According to HSE06+BSE, InO7Si2Y in C2 has a binding energy of the lowest direct exciton of 0.550 eV, an energy of the lowest bright exciton of 4.974 eV and a refractive index at 589 nm with excitons of 1.829.
According to HSE06+BSE, caesium tribromide (CsBr3) in R-3m has a binding energy of the lowest direct exciton of 3.204 eV and an energy of the lowest bright exciton of 2.671 eV.